Computed values

When n-type conduction in Rb2Mg(H2P2O7)2·2H2O (P-1) is calculated with HSE06 with spin–orbit coupling, the maximum S²σ/τ at 300 K is 3.0 ×10¹⁰ W/(m K² s), the maximum S²σ/τ at 600 K is 8.3 ×10¹⁰ W/(m K² s) and the maximum S²σ/τ at 900 K is 15 ×10¹⁰ W/(m K² s).